Calculated properties

* La<sub>4</sub>IrTe<sub>2</sub>S (P2/m, monoclinic): r2SCAN+rVV10 volume of the unit cell 241.2 Å³, number of atoms in the cell 8
* ordered W<sub>0.5</sub>Mo<sub>0.5</sub>Ru<sub>3</sub> (P-6m2, hexagonal): PET-OMAD-S (machine-learned potential) volume of the unit cell 110.5 Å³, number of atoms in the cell 8
* SrPbTi<sub>2</sub>O<sub>6</sub> (P4/mmm, tetragonal): r²SCAN volume of the unit cell 120.6 Å³, number of atoms in the cell 10
* CuGeAs (F-43m, cubic): MACE-MPA-0 (machine-learned potential) volume of the unit cell (12 atoms) 221.6 Å³
* AgBiSb2Te4 (I4/mmm): r²SCAN volume of the unit cell 488.1 Å³, number of formula units Z 2
* MgPd2Cu (P4/mmm): HSE12s volume of the unit cell (Z = 1) 57.99 Å³
* Sr2NiFe2N3 (C2/c): GGA-PBE volume of the unit cell (Z = 4) 476.2 Å³
* Ga<sub>3</sub>B<sub>19</sub>N<sub>16</sub> (P-3m1, trigonal): r²SCAN volume of the unit cell (Z = 2) 772.2 Å³, volume per atom 10.16 Å³
* ScCoSi (Pnma, orthorhombic): CHGNet 0.3.0 (machine-learned potential) volume of the unit cell 175.7 Å³, number of atoms in the cell 12
* Bi2O3 (Pbca): r2SCAN+rVV10 volume of the unit cell (40 atoms) 689.6 Å³
* Mg<sub>2</sub>AlSn (I4/mmm, tetragonal): DFT-LDA volume of the unit cell 163.6 Å³, number of formula units Z 2, volume per atom 20.45 Å³
* AgBeAuO<sub>4</sub> (Cmme, orthorhombic): r2SCAN+rVV10 volume of the unit cell 334.0 Å³, number of atoms in the cell 28
* Nb<sub>5</sub>Al<sub>2</sub>C<sub>3</sub> (R-3m, rhombohedral): r2SCAN+rVV10 volume of the unit cell (hexagonal axes, 30 atoms) 414.3 Å³, volume per atom 13.81 Å³
* PdAl<sub>3</sub>Bi<sub>3</sub> (I4mm, tetragonal): PET-MAD-S 1.6 (machine-learned potential) volume of the unit cell (14 atoms) 313.4 Å³
* SrSnO<sub>3</sub> (R-3c, rhombohedral): r²SCAN volume of the unit cell (hexagonal axes) 400.3 Å³, number of atoms in the cell 30
* ScZr3C (Pm-3m): LAK volume of the unit cell 103.5 Å³, number of atoms in the cell 5, volume per atom 20.70 Å³
* L12 MnPt<sub>3</sub>: r²SCAN volume of the unit cell (4 atoms) 59.87 Å³, volume per atom 14.97 Å³
* CdZnTe<sub>2</sub> (P3m1, trigonal): PET-OMAD-S+D3(BJ) (machine-learned potential) volume of the unit cell 119.5 Å³, number of formula units Z 1, volume per atom 29.89 Å³
* TaVO<sub>5</sub> (Pmm2, orthorhombic): MACE-MPA-0 (machine-learned potential) volume of the unit cell 187.8 Å³, number of atoms in the cell 14
* InSbNAs (R3m, rhombohedral): r²SCAN volume of the unit cell (hexagonal axes, 24 atoms) 538.7 Å³, volume per atom 22.44 Å³
* Li<sub>6</sub>CdF<sub>12</sub> (R-3, rhombohedral): r²SCAN volume of the unit cell (hexagonal axes, Z = 3) 603.6 Å³
* KTl<sub>2</sub>AcBr<sub>6</sub> (P2<sub>1</sub>/c, monoclinic): r2SCAN+rVV10 volume of the unit cell (Z = 2) 740.8 Å³, volume per atom 37.04 Å³
* Ga<sub>3</sub>BN<sub>4</sub> (Cm, monoclinic): r²SCAN volume of the unit cell 158.9 Å³, number of atoms in the cell 16
* B2 MgY (Pm-3m, cubic): GGA-PBE volume of the unit cell (2 atoms) 54.88 Å³, volume per atom 27.44 Å³
* CsLaTe2 (R3m): r²SCAN volume of the unit cell (hexagonal axes) 529.1 Å³, number of atoms in the cell 12
* MgGa<sub>2</sub>S<sub>4</sub> (I-42m, tetragonal): r²SCAN volume of the unit cell 307.6 Å³, number of atoms in the cell 14
* Sc<sub>2</sub>CoAgAl<sub>4</sub> (Amm2, orthorhombic): r²SCAN volume of the unit cell (Z = 2) 270.1 Å³
* LiSiBO<sub>4</sub> (I-4, tetragonal): r2SCAN+rVV10 volume of the unit cell 130.3 Å³, number of atoms in the cell 14
* PbSnSSe (R3m, rhombohedral): GGA-PBE volume of the unit cell (hexagonal axes) 327.4 Å³, number of formula units Z 3
* La4MgGa3 (P4/mmm): r²SCAN volume of the unit cell 222.2 Å³, number of atoms in the cell 8
* BaCu2GeSe4 (I222): DFT-LDA volume of the unit cell (Z = 2) 381.7 Å³, volume per atom 23.85 Å³
* Ag8In3Sn (R3m): HSE12 volume of the unit cell (hexagonal axes, Z = 3) 735.6 Å³